Calculated properties

r2SCAN+rVV10 gives KNaS3 (Cmc2_1) a theoretical Eg^dir of 1.62 eV. DFT-r2SCAN gives Ba2Au2Sn (Immm) a C44 of 15.6 GPa, a C55 of 24.3 GPa and a C66 of 19.9 GPa. r2SCAN+rVV10 gives In2TeSe (P-6m2) (600 K) a frequency below which phonons contribute 50% of κL of 36 1/cm and a frequency below which phonons contribute 90% of κL of 67 1/cm. DFT-r2SCAN predicts that WCoP (Pnma) has a bare conduction-electron plasma energy Ep of 2.66 eV, a smallest eigenvalue of the unscreened plasma frequency tensor of 1.92 eV, an αs (opaque sample) of 46 %, a light transmittance τv of a 10 nm layer of 18 %, a hyperbolic bandwidth of 0.00 eV and an interband ε2 averaged over 800–2500 nm of 35. DFT-r2SCAN predicts that K6MgTe4 (P6_3mc) has a high-frequency dielectric constant ε∞ (r2SCAN) of 3.70. r2SCAN+rVV10 gives Sb3As2 (R-3m) a bare conduction-electron plasma energy Ep of 10.37 eV, a lowest volume plasmon energy Ep of 5.65 eV, a localized surface plasmon resonance quality factor −ε1/ε2 at 633 nm of 3.9, an αs (opaque sample) of 8 %, a light transmittance τv of a 10 nm layer of 15 % and a hyperbolic bandwidth of 0.00 eV. DFT-r2SCAN predicts that Rb2Na2TiSe4 (C222) has a theoretical electronic band gap of 2.25 eV. DFT-r2SCAN predicts that ErZnGa (P6_3/mmc) has an EFG tensor eigenvalue Vzz for Zn of 7.08 ×10²¹ V/m², a (Vxx − Vyy)/Vzz at the Zn site of 0.00, a magnitude of e²qQ/h at the Zn site of 20.9 MHz, a highest nuclear quadrupole resonance frequency of zinc of 6.26 MHz, an EFG tensor eigenvalue Vzz for Ga of 4.47 ×10²¹ V/m² and a (Vxx − Vyy)/Vzz at the Ga site of 0.00. r2SCAN with spin–orbit coupling gives AgCrP2Se6 (C2) a magneto-crystalline anisotropy energy density K_MCA of 0.034 MJ/m³, a magneto-crystalline anisotropy energy E_MCA of 0.049 meV per magnetic atom and a spin magnetization of 0.15 T. r2SCAN+rVV10 gives Pnma Co2Si(101) on I4/mcm Mo2B(101) a separation work of 5.32 J m-2, a minimum atom–atom distance between film and substrate of 1.98 Å and a contact potential difference Φ(Co2Si) − Φ(Mo2B) of 0.90 eV. DFT (LDA) gives Cu4Si (I4/m) a lowest q = 0 optical phonon frequency ν_opt (minus sign if imaginary) of 149.4 1/cm. r2SCAN with HSE06 band edges gives Sr vacancy in SrCaO2 (I41/amd) (in the growth that favours it most) an E_form (EF at midgap) of 0.55 eV. DD-RSH-CAM predicts that N vacancy in Mg2AsN3 (Cmc21) (site 8b at 0.15 0.19 0.41) (remark: further charges may be stable) has a (+3/+2) charge transition level above the VBM of 0.30 eV, a (+3/+2) charge transition level below the CBM of 4.65 eV, a (+2/+1) charge transition level above the VBM of 0.60 eV, a (+2/+1) charge transition level below the CBM of 4.35 eV, a (+1/0) charge transition level above the VBM of 4.11 eV and a (+1/0) charge transition level below the CBM of 0.85 eV. r2SCAN+rVV10 gives La7CoBr12 (R-3) a magnetization M of 0.00 μ_B/atom. r2SCAN+rVV10 predicts that KTlWSe4 (P2_1/m) has an avg. Bader vol. (K) of 21.2 Å³, an avg. Bader vol. (Tl) of 32.0 Å³, an avg. Bader vol. (W) of 17.0 Å³ and an avg. Bader vol. (Se) of 36.6 Å³. r2SCAN+U predicts that a (01-12)-oriented surface of tusionite (MnSn(BO3)2) (terminated by a half layer of B2O2 over 2 O) has an energy of filled surface states above the top of the valence band of 0.12 eV, an unoccupied surface-state position below the conduction band edge of 0.12 eV and an azimuthally averaged tensile surface stress of 1.0 N/m. DFT-PBEsol gives Mn2FeCoC4 (I-4) (on the lattice of Mn2FeCoN4) an average nearest-neighbor distance ⟨dNN⟩ of 1.810 Å and a ⟨d⟩ from the C site to its 4 NNs of 1.817 Å. r2SCAN+rVV10 gives P21/m Nb2Se3(10-1) on C2/c Ta2O5(111) (remark: this method failed a lab check: work of separation) a separation work of 0.49 J m-2. DFT-PBEsol gives lutetium niobate (C2/m) a lowest q = 0 optical phonon frequency ν_opt (minus sign if imaginary) of 42.54 1/cm. DFT-r2SCAN predicts that CuMg3O4 (I4/mmm) (remark: the magnetic order is undecided) has a max. atomic moment of 0.65 μB, a magnetization of 0.16 T and an energy of the lowest non-ferromagnetic order relative to the ferromagnetic state of 1 meV per magnetic atom. HSE06 with spin–orbit coupling predicts that holes in the valence band of TlPt2S3 (P-3m1) has a Seebeck coefficient α for a doping density of 1e+18/cm³ at 300 K of 563 μV/K, a Seebeck coefficient α for a doping density of 1e+19/cm³ at 300 K of 367 μV/K, a Seebeck coefficient α for a doping density of 1e+20/cm³ at 300 K of 186 μV/K and a Seebeck coefficient α for a doping density of 1e+21/cm³ at 300 K of 74 μV/K. PBEsol+SOC gives Ni2Cu (P-3m1) a density of states N(E) averaged over approximately EF ± 0.4 eV of 1.316 states/eV per atom, a maximum spin magnetic moment on a single atom of 0.423 μB and a largest orbital moment magnitude on any atom of 0.040 μB. DFT-HSE06 gives N_{O} in brannerite cadmium metavanadate (4i site at (0.33, 0, 0.87)) a (+3/+2) charge transition level above the VBM of 1.27 eV and a (+3/+2) charge transition level below the CBM of 2.42 eV. DFT-HSE06 predicts that YAuSe2 (R-3m) has a theoretical Eg^dir of 3.218 eV.